When rock-salt HfN (space group Fm-3m) (compare: structure) is calculated with RPBE against the same structure relaxed again, the ΔE (RPBE) relative to the lower-lying structure in the trial report is 24 meV per atom.